Computed values

SrSn3S4 [Pm, #6] by r²SCAN => V/N 25.6 Å^3/atom
orthorhombic Co2Si(101)/cubic Li2Se(111) stack by r²SCAN+rVV10 (remark: this method failed a lab check: work of separation) => work of separation per unit area 0.908 J m-2
Zn3Mn4GeN8 [R3m, #160] by r²SCAN => density 5.55 g cm⁻³, E_compound − E_competing phases 134 meV/atom, atomization energy per atom 3.97 eV/atom, DOS(EF) 0.20 per eV per atom
YSc2MgPt2 [P-3m1, #164] by r²SCAN => ρλ along the worst axis 19.2 ×10⁻¹⁶ Ω m²
K3Al4(PO4)2F9 [P21/m, #11] by r²SCAN => effective mass of electrons 0.54 m₀
C16H14N2O3S2 [P-1, #2] by r²SCAN+rVV10 => hull distance 232 meV/atom, atomization energy per atom 5.02 eV/atom, density 1.54 g cm⁻³
YTiSi [P4/nmm, #129] by r²SCAN => maximum local magnetic moment 0.70 μ_B, saturation magnetization 0.09 T, modulus of the electron spin polarization P(EF) 31 %, E(lowest non-FM order) − E(FM) 38 meV per magnetic atom
Hg3BeS4 [Amm2, #38] by SOGGA11 => formation energy -0.27 eV/atom
GaAl(PO4)2 [C2, #5] by r²SCAN => dNN(P–O) 1.53 angstrom, dNN(Al–O) 1.74 angstrom, dNN(Ga–O) 1.82 angstrom
ScMo2Al [P4mm, #99] by r²SCAN (remark: metallic, and in good metals electrons carry most of the heat) => ratio of bulk modulus to shear modulus 1.58, longitudinal speed of sound 6.35 km/s, shear wave velocity 3.72 km/s, mean sound speed 4.13 km/s, θD 478 K, minimal lattice thermal conductivity (k_min) 1.2 W/(m K)
Na2Ba2O(21-30) [P63/mmc, #194] by r²SCAN => γ_surf 0.28 J m-2
BaBe2S3 [Cmcm, #63] by r²SCAN => modulus of rigidity (G) 24 GPa, elastic modulus (E) 62 GPa